DFT results

We ran r2SCAN meta-GGA on hexagonal VCo$_7$ (P-6m2, #187) and found that its density is 8.87 g/cm³. When CaNi3Si2 (P6/mmm) is calculated with r2SCAN meta-GGA, the nearest neighbours (Ni–Si) is 2.33 Å and the nearest neighbours (Ca–Si) is 2.99 Å. We ran HSE06 hybrid DFT on monoclinic In$_3$GaP$_3$As (Cm, #8) ((001) biaxial strain, ε = +1.2%) and found that its longest distance from In to its first shell of neighbours is 2.635 Å and its strain normal to the (001) plane is -0.985 %. When amorphous Sn$_{22.8}$Zn$_{12.5}$Al$_{2.7}$O$_{62}$ is calculated with r2SCAN+rVV10 (remark: a learned potential made the glass), the Cahill-Pohl minimum thermal conductivity at 300 K is 0.99 W/(m K), the Cahill-Pohl minimum thermal conductivity at high temperature is 1.1 W/(m K), the longitudinal speed of sound is 5.35 km/s and the transverse speed of sound is 2.71 km/s. We ran r2SCAN meta-GGA on a random alloy of Nb5Se2Sb2 (I4/m) and found that its volume is 20 Å³/atom. When rhombohedral Ba$_6$NiPdAu$_2$ (R3, #146) is calculated with r2SCAN meta-GGA, the quadrupole coupling size (Pd) is 2.94 MHz and the highest NQR line (Pd) is 0.881 MHz. When amorphous SiBN:H (16 at.% Si, 36 at.% B, 27 at.% N and 21 at.% H, 2.786 g/cc) is calculated with r2SCAN+rVV10 (remark: a learned potential made the glass), the Young's modulus is 298.190 GPa, the mean coordination is 4.215, the mean bond length is 1.723 Å, the formation energy is -0.331 eV/atom and the pressure is 13.340 GPa. When an In dopant on a Sn site in orthorhombic ZrSnS$_3$ (Pnma, #62) is calculated with DD-RSH-CAM, the transition level above valence band (+1/0) is 0.77 eV, the transition level below conduction band (+1/0) is 0.88 eV, the transition level above valence band (0/-1) is 0.87 eV and the transition level below conduction band (0/-1) is 0.77 eV. When weberite-type Ho$_3$TaO$_7$ is calculated with r2SCAN meta-GGA (remark: 4f levels left out), the energy above hull is 0.0 meV/atom, the density is 9.09 g/cm³ and the formation energy with spin-orbit coupling is -3.743 eV/atom. We ran PET-MAD-S 1.6+D3(BJ) (machine-learned potential) on Sn3S4Se2 (C2/m) and found that its lowest optical phonon at the zone centre (negative if imaginary) is 52.11 cm⁻¹. We ran r2SCAN meta-GGA on tetragonal Nb$_5$PdAu$_4$ (P4/mmm, #123) and found that its calculated band gap is 0.0 eV. When Gd3Y13O24 (C2) is calculated with r2SCAN and HSE06 (remark: signs depend on the cell's orientation), the piezoelectric strain coefficient (d14) is 0.0 pC/N, the piezoelectric strain coefficient (d16) is -0.1 pC/N, the piezoelectric strain coefficient (d21) is -0.1 pC/N, the piezoelectric strain coefficient (d22) is -0.1 pC/N, the piezoelectric strain coefficient (d23) is 0.0 pC/N and the piezoelectric strain coefficient (d25) is 0.0 pC/N. When tetragonal LaMg$_9$Zn$_2$ (I4$_1$/amd, #141) is calculated with r2SCAN meta-GGA, the resistivity times mean free path along worst axis is 29.2 ×10⁻¹⁶ Ω m². We ran r2SCAN meta-GGA on orthorhombic La$_2$Au$_4$Zn$_5$ (Fmmm, #69) and found that its colour CIELAB (L*) is 79, its colour CIELAB (a*) is -1, its colour CIELAB (b*) is 4 and its colour CIELAB (C*) is 4. We ran DFT-LDA on monoclinic Mg$_2$BrI$_3$ (Pm, #6) (uniaxially strained by +3% along [010]) and found that its volume is 31 Å³/atom. When trigonal RbNiRhCl$_6$ (P312, #149) is calculated with r2SCAN+U+rVV10, the energy above hull is 37 meV/atom and the density is 3.19 g/cm³. We ran WC on tetragonal Ir$_3$Pd$_5$ (P4/mmm, #123) and found that its density of states within about 0.2 eV of the Fermi level is 1.615 states/eV per atom. When Co4Ga3Ge (P4/mmm) is calculated with r2SCAN meta-GGA, the log moment slope with log volume is 1.94 and the hydrostatic bulk modulus is 180 GPa. We ran r2SCAN meta-GGA on trigonal Mg$_2$ZrRh$_3$ (P-3m1, #164) and found that its wavelength (dip in reflectance) is 410 nm and its reflectance (dip in reflectance) is 44 %. When rhombohedral SrSi(BO$_3$)$_2$ (R-3, #148) is calculated with r2SCAN meta-GGA, the bulk over shear modulus is 2.01, the longitudinal sound speed is 7.89 km/s, the transverse sound speed is 4.32 km/s, the mean sound speed is 4.81 km/s, the Debye temperature is 661 K and the minimum lattice thermal conductivity is 2.0 W/(m K). We ran r2SCAN meta-GGA on L12 MgAg$_3$ (Pm-3m, #221) and found that its mean Bader charge (Mg) is 1.57 e and its mean Bader charge (Ag) is -0.52 e. When n-type carriers in monoclinic MgBe$_2$Te$_3$ (Cc, #9) is calculated with HSE06 + SOC, the Seebeck coefficient at 900 K (doping 1e+18 per cm³) is -577 μV/K, the Seebeck coefficient at 900 K (doping 1e+19 per cm³) is -382 μV/K, the Seebeck coefficient at 900 K (doping 1e+20 per cm³) is -211 μV/K and the Seebeck coefficient at 900 K (doping 1e+21 per cm³) is -79 μV/K. We ran GGA-PBEsol on monoclinic Sc$_6$S$_2$Se (C2/m, #12) and found that its formation energy is -1.2 eV/atom. We ran r2SCAN meta-GGA on the HfPd$_3$/Si (110) interface and found that its interface energy is 0.82 J/m². We ran r2SCAN meta-GGA on tetragonal Li$_2$MgCdP$_2$ (P-4m2, #115) and found that its volume is 18 Å³/atom. When n-type carriers in tetragonal YTaO$_4$ (I4$_1$/a, #88) is calculated with r2SCAN + SOC, the Seebeck coefficient at 300 K (doping 1e+18 per cm³) is -725 μV/K, the Seebeck coefficient at 300 K (doping 1e+19 per cm³) is -527 μV/K, the Seebeck coefficient at 300 K (doping 1e+20 per cm³) is -329 μV/K and the Seebeck coefficient at 300 K (doping 1e+21 per cm³) is -135 μV/K. When amorphous Si$_{18.2}$P$_{8.6}$Ti$_{5.1}$O$_{68.1}$ is calculated with r2SCAN+rVV10 (remark: a learned potential made the glass), the density is 2.404 g/cm³, the Young's modulus is 60.012 GPa, the mean coordination of the cations is 4.176, the mean bond length is 1.646 Å and the formation energy is -2.814 eV/atom. We ran MACE-MPA-0 (machine-learned potential) on V3Mo3Sn2 (R32) (remark: without LO-TO splitting) and found that its highest zone-center phonon is 216 cm-1. When orthorhombic Sc$_3$Zr (Imm2, #44) is calculated with r2SCAN meta-GGA, the log moment slope with log volume is 0.49 and the hydrostatic bulk modulus is 65.0 GPa. When tetragonal Sr$_2$SnBi$_4$ (P-4m2, #115) is calculated with r2SCAN+rVV10, the mean interband ε2 from 800 to 2500 nm is 13. When a complex of a La dopant on a Zr site and a Ca dopant on a Zr site in monoclinic ZrO$_2$ (P2$_1$/c, #14) is calculated with PBE0 (remark: the host may rearrange around Ca_Zr–La_Zr(0); the host may rearrange around Ca_Zr(0)), the binding energy (positive if they attract) (Ca_Zr(0) + La_Zr(0) → Ca_Zr–La_Zr(0)) is 0.75 eV. When monoclinic BiAlGeO$_5$ (C2/c, #15) is calculated with r2SCAN shifted to the HSE06 gap + SOC, the refractive index at 589 nm (at 21° from a) is 2.13, the refractive index at 589 nm (at 44° from c) is 2.19 and the refractive index at 589 nm (along b) is 2.19.